Computed values

Y4Ru3Ag in P4/mmm was studied in r²SCAN, where its hyperbolic bandwidth equals 0.00 eV and its interband ε_2 averaged over 800–2500 nm equals 28.